Compound & Space group & Theory & Remark & Result \\
\hline
Ag$_4$Au$_5$Cu$_6$ & No. 146 & PET-MAD-S 1.6 (machine-learned potential) & - & conventional cell volume (hexagonal axes, 45 atoms) 736.4 Å³ \\
Be$_6$CdO$_8$Zn & No. 44 & vdW-DF & - & conventional cell volume 302.6 Å³; number of formula units Z 2; volume per atom 9.458 Å³ \\
Cl$_3$Li$_6$N & No. 164 & DFT (r2SCAN) & - & conventional cell volume (10 atoms) 140.2 Å³; volume per atom 14.02 Å³ \\
BaCu$_6$O$_8$Sr & No. 71 & DFT-PBEsol & doubtful & conventional cell volume 444.9 Å³; number of formula units Z 2 \\
Hg2Cd4SeTe5 & P3m1 & DFT-PBEsol & - & conventional cell volume (Z = 1) 400.4 Å³ \\
Mn3CoSb5 & C2/m & r²SCAN+rVV10 & - & conventional cell volume (Z = 4) 745.2 Å³ \\
PbSi2C3 & P3m1 & DFT-PBEsol & - & conventional cell volume (6 atoms) 76.30 Å³ \\
B$_{24}$Co$_{35}$GaY$_{12}$ & No. 65 & DFT (r2SCAN) & - & conventional cell volume 1560 Å³; number of atoms in the cell 144; volume per atom 10.83 Å³ \\
Ge$_5$N$_8$Zr & No. 82 & PET-MAD-S 1.6 (machine-learned potential) & - & conventional cell volume 335.9 Å³; number of atoms in the cell 28; volume per atom 12.00 Å³ \\
Fe$_3$N$_2$NaO$_2$ & No. 4 & DFT (r2SCAN) & - & conventional cell volume (Z = 2) 191.4 Å³ \\
AsAu$_2$Ca$_2$Sb & No. 156 & PET-MAD-S 1.6 (machine-learned potential) & - & conventional cell volume 143.8 Å³; number of formula units Z 1; volume per atom 23.96 Å³ \\
HfZrTa2Sn2 & Fmm2 & r²SCAN+D3(BJ)-ATM & - & conventional cell volume 498.8 Å³; number of formula units Z 4 \\
SrZnO2 & Cmcm & WC & - & conventional cell volume 218.6 Å³; number of atoms in the cell 16 \\
Sc3In2Al3N8 & Cm & MACE-MPA-0 (machine-learned potential) & - & conventional cell volume 345.8 Å³; number of atoms in the cell 32 \\
Hf$_4$PdRu$_3$ & No. 47 & DFT (r2SCAN) & - & conventional cell volume 137.2 Å³; number of formula units Z 1 \\
Ba$_2$Cr$_4$KP$_4$ & No. 107 & r²SCAN+rVV10 & - & conventional cell volume (Z = 2) 536.6 Å³ \\
GaS$_3$Sc & No. 156 & PBE+D3(BJ) & - & conventional cell volume 105.2 Å³; number of formula units Z 1 \\
aluminum vanadate (AlVO$_4$) & No. 63 & DFT-PBEsol & - & conventional cell volume 258.9 Å³; number of atoms in the cell 24 \\
Pb$_6$S$_5$Se & No. 164 & DFT (LDA) & - & conventional cell volume (Z = 1) 298.7 Å³; volume per atom 24.89 Å³ \\
GeO$_8$Zr$_3$ & No. 47 & PET-MAD-S 1.6 (machine-learned potential) & - & conventional cell volume 144.5 Å³; number of formula units Z 1; volume per atom 12.04 Å³ \\
AlCo$_2$Ti & No. 123 & GAM & - & conventional cell volume (4 atoms) 49.68 Å³ \\
NbZr$_2$ & No. 139 & BEEF-vdW & - & conventional cell volume 128.0 Å³; number of formula units Z 2; volume per atom 21.33 Å³ \\
Al$_{10}$Co$_3$NiTi$_2$ & No. 38 & HSE12s & - & conventional cell volume 429.0 Å³; number of formula units Z 2 \\
OSb$_6$Se$_2$Sn$_9$ & No. 1 & DFT (r2SCAN) & - & conventional cell volume (Z = 1) 547.9 Å³ \\